First-principles data

Ca3Rh4Ga4 in I-43m | r2SCAN | L* value: 78 | a* value: 8 | CIELAB b*: 7 | chroma (C*_ab): 11
Ba2GaSi in Amm2 | r2SCAN | L* value: 70 | a* value: 1 | CIELAB b*: -3 | chroma (C*_ab): 4
Pr5Ru3Al2 in I213 | r2SCAN | L* value: 80 | a* value: -1 | CIELAB b*: 0.00 | chroma (C*_ab): 1
Zn11InGa in C2/m | r2SCAN | L* value: 94 | a* value: 0.00 | CIELAB b*: 0.00 | chroma (C*_ab): 1
PdCuAu in Cmcm | r2SCAN | L* value: 81 | a* value: 1 | CIELAB b*: 2 | chroma (C*_ab): 3
ScPd5In4 in P4/mmm | r2SCAN | L* value: 77 | a* value: -1 | CIELAB b*: 13 | chroma (C*_ab): 13
Ta5VW6 in Immm | r2SCAN | L* value: 77 | a* value: 2 | CIELAB b*: 0.00 | chroma (C*_ab): 2
La2SI2 in R-3m | r2SCAN+rVV10 | L* value: 53 | a* value: 4 | CIELAB b*: 17 | chroma (C*_ab): 17
HfTa3N6 in P21/m | r2SCAN | L* value: 63 | a* value: -1 | CIELAB b*: -7 | chroma (C*_ab): 7
Pd2AgZn3 in P4/mmm | r2SCAN | L* value: 85 | a* value: 3 | CIELAB b*: 18 | chroma (C*_ab): 19
CrPd3H in Pm-3m | r2SCAN | L* value: 73 | a* value: 5 | CIELAB b*: 1 | chroma (C*_ab): 5
BaAuZn11 in C2/m | r2SCAN | L* value: 89 | a* value: 0.00 | CIELAB b*: 0.00 | chroma (C*_ab): 0.00